Ta2TiSi2C5 in P3m1, -4.5% biaxial strain in (11-20), no Poisson relaxation by PET-OMAD-S (machine-learned potential) → energy relative to the unstrained cell 80.08 meV/atom, mean in-plane stress, positive in tension -25.16 GPa
Ni2Ga2Sn in P-3m1, -1.5% equibiaxial strain in (0001) by CHGNet 0.3.0 (machine-learned potential) → energy relative to the unstrained cell 2.611 meV/atom, mean in-plane stress, positive in tension -1.536 GPa